Q: What does r²SCAN give for RuIr5Ga4 [P4/mmm]?
A: The dNN(Ir–Ga) is 2.62 Å and the dNN(Ru–Ir) is 2.70 Å.

Q: What does r²SCAN give for GaRhO4 [P21/c]?
A: The dNN(Rh–O) is 1.93 Å and the dNN(Ga–O) is 1.94 Å.

Q: What does r²SCAN+rVV10 give for Cd2ZnAsI3 [Pm]?
A: The dNN(Zn–As) is 2.37 Å, the dNN(Cd–As) is 2.54 Å, the dNN(Zn–I) is 2.61 Å and the dNN(Cd–I) is 2.82 Å.

Task: estimate the r²SCAN+rVV10 result for Tl2Mg3Cl8 [C2/m].
Answer: dNN(Mg–Cl) 2.47 Å and dNN(Tl–Cl) 3.07 Å